Calculated properties

## tetragonal Al$_4$Zn$_3$La$_2$Mg (P$\bar{4}$m2)
DFT (LDA) results
energy of formation: -0.39 eV per atom

## rhombohedral PuPaO$_4$ (R$\bar{3}$m)
DFT-r2SCAN results
energy of formation: -3.87 eV per atom

## orthorhombic AlTi$_3$ (Pmmn)
rSCAN results
remark: doubtful: it includes the strain energy of another functional's geometry
energy of formation: -0.29 eV per atom
measured: AlTi3 (ε): formation enthalpy = -110 kJ/mol, or -0.286 eV/atom

## cubic Ru$_2$MgP (Fm$\bar{3}$m)
DFT-r2SCAN results
energy of formation: -0.25 eV per atom

## orthorhombic InBaAs (Pnma)
r2SCAN+rVV10 results
energy of formation: -1.02 eV per atom

## Ca2Ru3Ir2B4 (Fmmm)
DFT-r2SCAN results
energy of formation: -0.48 eV per atom

## orthorhombic AlInPtPd$_3$ (Pmn2$_1$)
r2SCAN+rVV10 results
energy of formation: -0.69 eV per atom

## TiMoZnAl (Pmmm)
DFT-HSE06 results
remark: doubtful: it includes the strain energy of another functional's geometry
energy of formation: -0.27 eV per atom